When BaCaRuInO<sub>6</sub> [F-43m] is calculated with DFT-LDA (remark: not the ground state), the total spin moment is 2.75 μB/formula unit. We ran HSE06+D3 on PbSb<sub>4</sub>S<sub>7</sub> [P-3m1] and found that its total spin moment is 0.00 μB/formula unit. We ran r²SCAN+U on Na6PuO6 [R-3] and found that its total spin moment is 2.00 μB/formula unit. We ran r2SCAN meta-GGA on LaZr<sub>2</sub>Pt [P4<sub>2</sub>/nbc] (remark: the magnetic order is undecided) and found that its total spin moment is 0.00 μB/formula unit. When ScTaRu<sub>2</sub> [Fm-3m] is calculated with r2SCAN meta-GGA, the total spin moment is 0.00 μB/formula unit. We ran r2SCAN meta-GGA on Co<sub>2</sub>In<sub>3</sub> [P-3m1] (remark: another spin order may be lower) and found that its total spin moment is 2.15 μB/formula unit. We ran r2SCAN meta-GGA on LuFeGa [Ama2] and found that its total spin moment is 0.00 μB/formula unit. We ran r2SCAN meta-GGA on Nb<sub>4</sub>Cr<sub>2</sub>Ga<sub>3</sub>C<sub>3</sub> [C2/c] and found that its total spin moment is 0.00 μB/formula unit. We ran r²SCAN+SOC on MnPd<sub>5</sub> [Cmmm] and found that its total spin moment is 5.59 μB/formula unit. When antimony pentoxide [C2/c] is calculated with r²SCANh, the total spin moment is 0.00 μB/formula unit. When Fe<sub>6</sub>AlGe [R-3m] is calculated with r2SCAN meta-GGA, the total spin moment is 14.67 μB/formula unit. When La4Cu6MnS10 [P-1] is calculated with DFT-LDA (remark: in its own antiferromagnetic order), the total spin moment is 0.00 μB/formula unit.